Crystal; Space group; System; Functional; Result
CaBe2N2; No. 140; at 600 kelvin; DFT-r2SCAN; "median group velocity of heat-carrying phonons along the direction of lowest thermal conductivity 2.6 km/s; median phonon lifetime (heat-carrying modes, minimum-κ direction) 1.2 ps"
Na2Pd3O4; No. 71; at 300 kelvin; DFT-r2SCAN; "median speed of heat-carrying phonons along the highest-κ direction 2.5 km/s; median heat-carrier lifetime in the most thermally conductive direction 11 ps"
SrCr4Se8; R-3m; at 600 K; r2SCAN+rVV10; "median speed of heat-carrying phonons along the highest-κ direction 1.7 km/s; median heat-carrier lifetime in the most thermally conductive direction 6.1 ps"
CsHoSiS4; No. 19; at 600 kelvin; r2SCAN+rVV10; "median group velocity of heat-carrying phonons along the direction of lowest thermal conductivity 1.1 km/s; median phonon lifetime (heat-carrying modes, minimum-κ direction) 6.4 ps"
MnGeSe3; No. 11; at 300 kelvin; r2SCAN+rVV10; "median group velocity of heat-carrying phonons along the direction of lowest thermal conductivity 1.4 km/s; median phonon lifetime (heat-carrying modes, minimum-κ direction) 56 ps"
MgB2C2; No. 64; at 600 kelvin; DFT-r2SCAN; "median speed of heat-carrying phonons along the highest-κ direction 6.3 km/s; median heat-carrier lifetime in the most thermally conductive direction 1.0 ps"
Ac3O4I; No. 123; at 300 kelvin; DFT-r2SCAN; "median speed of heat-carrying phonons along the highest-κ direction 1.5 km/s; median heat-carrier lifetime in the most thermally conductive direction 7.9 ps"
InSiTe3; No. 162; at 300 kelvin; r2SCAN+rVV10; "median group velocity of heat-carrying phonons along the direction of lowest thermal conductivity 1.2 km/s; median phonon lifetime (heat-carrying modes, minimum-κ direction) 57 ps"